First-principles data

Crystal & Symmetry & Case & Theory & Remark & Result & experimental value \\
\hline
α-quartz silicon dioxide & - & Zr$_{\mathrm{Si}}$-Va$_{\mathrm{O}}$ associate & HSE06 & Zr_Si–v_O(+2) may not be converged & net spin moment (charge +2) 0 μB & - \\
monoclinic Li$_2$VCO$_7$P & P2$_1$, monoclinic & - & r2SCAN+U & - & energy above hull 25 meV/atom; density 2.79 g/cm³ & - \\
cubic CoVSi & F-43m, cubic & +2.4% isotropic strain within the (001) plane & PBEsol & - & lowest optical phonon at the zone centre (negative if imaginary) 281.0 cm⁻¹; mean lattice thermal conductivity at 300 K 47.05 W/(m K); lattice thermal conductivity across the c axis at 300 K 44.99 W/(m K); lattice thermal conductivity along the c axis at 300 K 51.19 W/(m K); mean lattice thermal conductivity at 300 K with a single isotope of each element 47.78 W/(m K) & - \\
orthorhombic GaZnON & Pca2$_1$, orthorhombic & H$_{\mathrm{i}}$ & r2SCAN with HSE06 band edges & - & transition level above valence band (+1/0) 2.65 eV; transition level below conduction band (+1/0) 0.03 eV & - \\
orthorhombic LaBaSi$_2$ & Cmcm, orthorhombic & - & r2SCAN & - & field gradient Vzz (Ba) -7.92 ×10²¹ V/m²; field gradient's asymmetry (Ba) 0.30; quadrupole coupling size (Ba) 45.2 MHz; highest NQR line (Ba) 23.0 MHz; field gradient Vzz (La) 10.5 ×10²¹ V/m²; field gradient's asymmetry (La) 0.21 & - \\
cubic AgNiMg$_2$ & Fm-3m, cubic & - & BLYP & - & density of states within about 0.2 eV of the Fermi level 0.443 states/eV per atom; mean Fermi velocity 7.899 10⁵ m/s & - \\
Fm-3m GeTe(100) on P63/mmc MoTe2(0001) & - & - & r2SCAN+rVV10 with HSE06 band edges & - & valence offset (film less substrate) 0.77 eV; conduction offset (film less substrate) -0.15 eV & - \\
B2 zirconium cobalt & Pm-3m, cubic & - & r2SCAN & - & states at the Fermi level per eV per atom of its element (Zr 4d) 0.65; states at the Fermi level per eV per atom of its element (Co 3d) 0.19 & - \\
orthorhombic SrAl$_2$S$_4$ (strontium thioaluminate) & Cccm, orthorhombic & - & HSE06 & - & theoretical band gap 2.40 eV & - \\
trigonal TlGeS & P-3m1, trigonal & - & vdW-DF3-opt2 & - & density 6.05 g/cm³; energy above competing phases 79 meV/atom & - \\
trigonal ZrIn$_2$F$_6$ & P-3m1, trigonal & - & rVV10 & - & lowest optical phonon at the zone centre (negative if imaginary) 26.45 cm⁻¹ & - \\
Ca4Mg3 & I4/mmm & (001) surface & r2SCAN & - & surface energy 0.48 J/m² & - \\
rhombohedral AlPb$_4$Sb$_3$O$_{13}$ & R3m, rhombohedral & - & r2SCAN with spin–orbit coupling & - & valence spin splitting 2 meV; conduction spin splitting 0.00 meV & - \\
Ba2SrZr2HfO9 & P-3m1 & - & HSE06 & - & volume 14.4 Å³ per atom & - \\
Nb(110)/SnNb$_2$O$_6$(001) interface & - & - & r2SCAN+rVV10 & - & shortest distance across 2.09 Å; interface dipole -0.255 eV & - \\
413 MAX phase Ti$_4$AlN$_3$ & - & - & MS2 & - & bulk modulus 214 GPa & bulk modulus = 216 GPa (MAX phase) \\
SrCaSb2As2 & Pm & - & r2SCAN+rVV10 & - & elastic constant (C44) 16.9 GPa; elastic constant (C55) 28.2 GPa; elastic constant (C66) 36.2 GPa; elastic constant (C15) -5.4 GPa; elastic constant (C25) -1.1 GPa; elastic constant (C35) 0.0 GPa & - \\
orthorhombic RuTiO$_4$ & Cmmm, orthorhombic & - & r2SCAN & - & net magnetic moment 0.00 μB per atom & - \\
SrMn6O12 & C2/m & - & r2SCAN+U & - & gap slope with pressure -3.0 meV/GPa; theoretical gap slope with log volume 0.38 eV; log moment slope with log volume 0.29; hydrostatic bulk modulus 125 GPa & - \\
orthorhombic NbBa$_2$OS$_3$ & Immm, orthorhombic & - & r2SCAN & - & formation energy -2.25 eV per atom & - \\
orthorhombic MnLa$_2$SbO$_7$ & Imma, orthorhombic & - & r2SCAN+U & - & gap slope with pressure 8.9 meV/GPa; theoretical gap slope with log volume -1.46 eV; theoretical least direct gap slope with log volume -1.46 eV; log moment slope with log volume 0.30; hydrostatic bulk modulus 164 GPa & - \\
tetragonal ordered Ga$_{0.5}$Al$_{0.5}$Sb & I-42d, tetragonal & negative charge carriers (e⁻) & r2SCAN with spin–orbit coupling & The undoped crystal's own electrons and holes change the coefficient by 10 μV/K or more up to 10¹⁸ per cm³ at 900 K, and the second set's often at heavier doping and lower temperature too. Those values hang on the gap, and on giving electrons and holes the same relaxation time. r2SCAN usually makes a gap too narrow. HSE06 gives these bands a gap of 1.23 eV & Seebeck coefficient at 900 K (doping 1e+18 per cm³) -613 μV/K; Seebeck coefficient at 900 K (doping 1e+19 per cm³) -464 μV/K; Seebeck coefficient at 900 K (doping 1e+20 per cm³) -276 μV/K; Seebeck coefficient at 900 K (doping 1e+21 per cm³) -120 μV/K & - \\
orthorhombic Au$_8$PdY$_2$ & Immm, orthorhombic & - & r2SCAN & - & states at Fermi level with spin-orbit coupling 0.39 per eV per atom & - \\
cubic CdS(100)/InP(100) interface, fit 2 & - & - & r2SCAN+rVV10 & - & shortest distance across 2.51 Å; interface dipole 0.639 eV & - \\